Task: estimate the r2SCAN result for Gd2Mg2O5 (R-3m).
Answer: cell volume V (hexagonal axes, Z = 3) 357.8 Å³

Q: What does rigid-ion Morse (force field) give for rutile-type ZrO$_{2}$?
A: The conventional cell volume is 76.76 Å³, the number of atoms in the cell is 6 and the volume per atom is 12.79 Å³.

Q: What does r²SCAN+U give for triclinic Na$_{2}$Fe(O$_{2}$)(PO$_{4}$) (P$\bar{1}$)?
A: The unit cell volume (Z = 2) is 229.4 Å³.

Task: estimate the r2SCAN result for Mg2SiS4 (I-42m).
Answer: volume of the unit cell (Z = 2) 327.9 Å³ and volume per atom 23.42 Å³

Q: What does r²SCAN+rVV10 give for tetragonal Cs$_{4}$Cu$_{3}$O$_{4}$ (I$\bar{4}$)?
A: The volume of the conventional unit cell is 508.6 Å³ and the number of formula units Z is 2.

Task: estimate the LDA result for trigonal Ga$_{3}$P$_{2}$Sb (P3m1).
Answer: cell volume V (Z = 1) 134.8 Å³

Task: estimate the r2SCAN result for monoclinic Ta$_{4}$Mn$_{5}$CoAl$_{2}$ (C2/m).
Answer: volume of the conventional unit cell (24 atoms) 339.6 Å³ and volume per atom 14.15 Å³

Q: What does PET-MAD-S 1.6 (machine-learned potential) give for Si6C3Sn2Ge (Fmm2)?
A: The conventional cell volume (Z = 4) is 851.9 Å³.